Calculated properties

Task: estimate the hybrid DFT (HSE06) result for tetragonal AcSeF in P4/nmm.
Answer: cell volume V (Z = 2) 135.3 Å³ and volume per atom 22.55 Å³

Q: What does DFT (r2SCAN) give for VO2 in C2/m?
A: The unit-cell volume (Z = 6) is 185.6 Å³.